DFT results

HSE06 with spin–orbit coupling run on orthorhombic BaMgH4 (#63), mobile holes (h⁺) finished: S (900 K, doping 1e+18 cm⁻³) = 566 μV/K, S (900 K, doping 1e+19 cm⁻³) = 370 μV/K, S (900 K, doping 1e+20 cm⁻³) = 185 μV/K, S (900 K, doping 1e+21 cm⁻³) = 64 μV/K
DFT (r2SCAN) run on monoclinic Ba2Si3O8 (#4), neutral silicon monovacancy, silicon-rich environment finished: formation energy E_f = 12.2 eV